Task: estimate the r²SCAN+rVV10 result for Sc3P (space group No. 63) (partner: sapphire(0001)).
Answer: r2SCAN+rVV10 work of adhesion Wad with α-Al₂O₃(0001) 1.97 J/m2, Wad/W_coh on α-Al2O3(0001) (r2SCAN+rVV10) 0.67 and γ_int with sapphire(0001) (r²SCAN+rVV10) 1.62 J/m2